Calculated properties

crystal; space group; theory; volume-specific absorption cross-section σ_abs/V of a small sphere in H₂O (400–700 nm) [μm²/μm³]; volume-specific absorption cross-section σ_abs/V of a small sphere in H₂O (700–1350 nm) [μm²/μm³]
TiPd6Al2; C2/m; r2SCAN; 16; 4.4